r2SCAN gives Ta3W [Immm] a work of adhesion to MgO(001) by r2SCAN of 0.65 J/m², an energy of the interface with MgO(001) by r2SCAN of 3.25 J/m² and a wetting ratio with MgO(001) by r2SCAN of 0.12.